NbCo2Pd in P4/mmm by r²SCAN+SOC => spin magnetisation 0.20 T
hexagonal La3PdPt2In3 in P-62m, hexagonal by DFT (r2SCAN) => free-carrier plasma energy without interband screening 3.45 eV, minimum principal-axis bare plasma energy ħω_p,min 2.89 eV, lowest bulk plasmon energy 12.17 eV, localised surface plasmon Q factor (−ε1/ε2) for 633 nm light 0.23, solar absorptance at zero transmittance 44 %, daylight transmittance of a 10 nm film 30 %